We ran r²SCAN+rVV10 with HSE06 band edges on a vertical SnS$_2$/In2Se3-tet heterostructure of monolayers (remark: this method failed a lab check: barrier for holes) and found that its hole barrier from the lower sheet into the upper is 1.859 eV.

When Ca$_3$Mg$_2$Pt$_3$ [P6$_3$/mcm] is calculated with r²SCAN, the states at Fermi level with spin-orbit coupling is 0.31 per eV per atom and the cohesive energy with spin-orbit coupling is 3.92 eV/atom.

We ran r²SCAN on the (210) facet of rock-salt mercury selenide [Fm-3m] (HgSe termination above HgSe) and found that its outer atoms move out from slab middle (Hg) is -0.19 Å and its outer atoms move out from slab middle (Se) is 0.08 Å.

We ran r²SCAN on V$_4$FeNi$_5$ [P4/mmm] and found that its largest spin moment within a sphere is 2.93 μB.

When conduction-band electrons in actinium oxybromide [P4/nmm] is calculated with r²SCAN + SOC, the Seebeck coefficient at 900 K (doping 1e+18 per cm³) is -553 μV/K, the Seebeck coefficient at 900 K (doping 1e+19 per cm³) is -356 μV/K and the Seebeck coefficient at 900 K (doping 1e+20 per cm³) is -171 μV/K.

We ran r²SCAN with HSE06 band edges on Dy at the Na position (DyNa) in moskvinite-(Y) (KNa$_2$YSi$_6$O$_{15}$) (at the chemical potential limit most favorable to the defect) (remark: further charges may be stable) and found that its formation energy with Fermi level in mid gap is -0.83 eV.

We ran r²SCAN on pyrite-type SnN$_2$ (at 300 kelvin) and found that its cubic forces at classical thermal displacements percent of harmonic is 12, its four phonon percent of heat carrying phonons scattering is 2 and its tunnelling percent of conductivity is 0.00.

When CsSmCdTe$_3$ [Cmcm] is calculated with r²SCAN+rVV10, the electron density of states mass is 0.83 m_e, the effective density of conduction states at 300 K is 1.9e+19 per cm³, the distance to the next conduction band is 0.14 eV, the hole mass is 0.50 m_e, the hole density of states mass is 0.75 m_e and the effective density of valence states at 300 K is 1.6e+19 per cm³.

When Ni3Mn2Ti(PO4)6 [P1] is calculated with r²SCAN+U, the magnetic moment is 0.0 μB/atom.

We ran r²SCAN on Ti4AuSnC2 [P-6m2] and found that its density is 7.68 g/cm³.

We ran r²SCAN on Y$_3$NiGe$_3$ [C2/m] and found that its elastic constant (C46) is 6.3 GPa.

When Mn2TiO6 [C2/m] is calculated with r²SCAN+U+rVV10, the magnetic moment is 0.0 μB/atom.

When a film of CrSi on Si(111), with segregated Be is calculated with r²SCAN with HSE06 band edges (remark: this method failed its lab check), the electron barrier is 0.51 eV and the hole barrier is 0.61 eV.

When Ti$_2$Fe$_2$CoRhGa$_2$ [P-4m2] is calculated with r²SCAN, the field gradient Vzz (Ti) is 0.64 ×10²¹ V/m², the field gradient's asymmetry (Ti) is 0.85, the quadrupole coupling size (Ti) is 3.84 MHz, the highest NQR line (Ti) is 0.759 MHz, the field gradient Vzz (Co) is -0.57 ×10²¹ V/m² and the field gradient's asymmetry (Co) is 0.12.

We ran HSE06, of the electrons alone, at long wavelengths on Bi$_3$GaO$_6$ [Cmc2$_1$] and found that its birefringence is 0.106 and its refractive index is 2.224.

We ran r²SCAN+rVV10 with HSE06 band edges on a hexagonal HfB$_2$(10-11)/cubic CuCl(110) stack (remark: this method failed a lab check: a barrier's change between two metals on one substrate) and found that its electron barrier is 0.984 eV and its hole barrier is 1.38 eV.